1. Br3Cs2O2Rb5 in I4/mmm: r²SCAN+rVV10 energy above hull 10 meV/atom, cohesive energy 2.91 eV/atom, density 3.81 g/cm³
2. CoF6In in P-1: r²SCAN+U energy above hull 9 meV/atom, density 4.57 g/cm³
3. C12H6N2O9Re2 in P-1: r²SCAN+rVV10 energy above hull 275 meV/atom, cohesive energy 5.61 eV/atom, density 2.90 g/cm³, formation energy with spin-orbit coupling -0.515 eV/atom
4. Ba3Hf2MoO9 in C2/m: r²SCAN+U energy above hull 5 meV/atom, density 7.82 g/cm³, formation energy with spin-orbit coupling -3.369 eV/atom
5. O11Se2Ta2 in R-3m: r²SCAN+rVV10 energy above hull 37 meV/atom, cohesive energy 5.33 eV/atom, density 5.43 g/cm³, formation energy with spin-orbit coupling -1.760 eV/atom
6. B8CuHo2O16 in Pbam: r²SCAN+U (remark: 4f levels left out) energy above hull 22 meV/atom, density 4.65 g/cm³, net moment without 4f moments 1 μB per formula unit
7. CsKIBr in R3m: r²SCAN+rVV10 energy above hull 41 meV/atom, cohesive energy 3.01 eV/atom, density 3.51 g/cm³, formation energy with spin-orbit coupling -1.842 eV/atom
8. CsMgAsS3 in P21/m: r²SCAN+rVV10 energy above hull 124 meV/atom, cohesive energy 3.47 eV/atom, density 3.30 g/cm³
9. F5Mn6O7 in C2: r²SCAN+U energy above hull 45 meV/atom, density 4.61 g/cm³
10. Ag2BaS3SnTe in P1: r²SCAN+rVV10 energy above hull 56 meV/atom, cohesive energy 3.80 eV/atom, density 5.39 g/cm³, formation energy with spin-orbit coupling -0.828 eV/atom
11. La2MoO10Se2 in P-1: r²SCAN energy above hull 0.0 meV/atom, cohesive energy 5.44 eV/atom, density 5.01 g/cm³
12. AmBr6Cs2 in P-3m1: r²SCAN+rVV10 energy above hull 11 meV/atom, cohesive energy 3.23 eV/atom, density 5.05 g/cm³, formation energy with spin-orbit coupling -1.812 eV/atom